Task: estimate the r2SCAN meta-GGA result for rhombohedral CsSnH3 in R3m.
Answer: high-frequency dielectric constant ε∞ (r2SCAN) 4.83

Task: estimate the r2SCAN meta-GGA result for orthorhombic RbCuTeS3 in Pmn2_1.
Answer: high-frequency dielectric constant ε∞ (r2SCAN) 6.04

Q: What does r2SCAN meta-GGA give for hexagonal Y3CuGeS7 in P6_3?
A: The high-frequency dielectric constant ε∞ (r2SCAN) is 7.06.

Task: estimate the r2SCAN meta-GGA result for cubic MgMoO4 in F-43m.
Answer: high-frequency dielectric constant ε∞ (r2SCAN) 2.04

Task: estimate the r2SCAN meta-GGA result for rhombohedral CaHgO2 in R-3m.
Answer: high-frequency dielectric constant ε∞ (r2SCAN) 3.92

Task: estimate the r2SCAN meta-GGA result for monoclinic LaSbS3 in P2_1/c.
Answer: high-frequency dielectric constant ε∞ (r2SCAN) 6.30

Task: estimate the r2SCAN meta-GGA result for monoclinic Tl2WO6 in P2/c.
Answer: high-frequency dielectric constant ε∞ (r2SCAN) 6.20

Task: estimate the r2SCAN meta-GGA result for tetragonal ErSF in P4/nmm.
Answer: high-frequency dielectric constant ε∞ (r2SCAN) 5.33

Q: What does r2SCAN meta-GGA give for monoclinic CaI2·2H2O in C2/m?
A: The high-frequency dielectric constant ε∞ (r2SCAN) is 2.96.

Q: What does r2SCAN meta-GGA give for Aurivillius-phase BaBi2Nb2O9?
A: The high-frequency dielectric constant ε∞ (r2SCAN) is 5.94.